Calculated properties

the magnesium titanium chloride Mg$_{2}$TiCl$_{6}$ (P$\bar{3}$1m) (temperature: 300, grain: 20) was studied in Boltzmann equation in r2SCAN+U+rVV10 (remark: without scattering by spins), where its mean lattice thermal conductivity at 300 K by the Boltzmann equation in r2SCAN+U equals 6.06 W/(m K), its lattice thermal conductivity in its worst direction at 300 K by the Boltzmann equation in r2SCAN+U equals 1.37 W/(m K), its ratio of the best direction's lattice thermal conductivity to the worst's at 300 K by the Boltzmann equation in r2SCAN+U equals 6.15 and its mean lattice thermal conductivity in r2SCAN+U with dispersion forces at 300 K in grains of 20 nm equals 2.9 W/(m K).